At the r²SCAN level, ScLiS$_{2}$ (P3m1) shows a formation enthalpy of -2.01 eV per atom. According to r²SCAN, LuSi$_{2}$ (Cmcm) has a formation enthalpy of -0.49 eV per atom. According to GGA-PBE, TiIrO$_{4}$ (Cmmm) has a formation enthalpy of -1.87 eV per atom. At the rev-vdW-DF2 level, Ba$_{3}$GeSeS$_{4}$ (R3m) shows a formation enthalpy of -1.67 eV per atom. At the r²SCAN level, NpHf$_{4}$C$_{5}$ (I4/mmm) shows a formation enthalpy of -0.88 eV per atom. According to GGA-PBE, CaNi$_{7}$Cd$_{2}$In$_{4}$ (Ibam) has a formation enthalpy of -0.17 eV per atom. At the r2SCAN+rVV10 level, InSiI$_{5}$ (C2/c) shows a formation enthalpy of -0.47 eV per atom. According to r²SCAN, Pb$_{3}$ZnSi$_{5}$O$_{14}$ (P321) has a formation enthalpy of -2.42 eV per atom. According to GGA-PBEsol, TaNbP$_{2}$ (P4/mmm) has a formation enthalpy of -0.60 eV per atom. At the r2SCAN+U level, La$_{2}$CoAlO$_{6}$ (R$\bar{3}$) (without spin polarization) shows a formation enthalpy of -3.13 eV per atom. According to r²SCAN, Gd2NiPt (Amm2) has a formation enthalpy of -0.80 eV per atom. At the r2SCAN+rVV10 level, LiV2F6 (P42/mnm) shows a formation enthalpy of -3.26 eV per atom.